{"compound": "epsilon-Cu3Sn", "space_group": "Pmmn", "method": "isotropic Eliashberg theory in r2SCAN", "T_c (iso. Eliashberg, r2SCAN) [K]": 0.0, "expt.": "Cu3Sn (phase not stated): superconducting temperature 1.31 K"}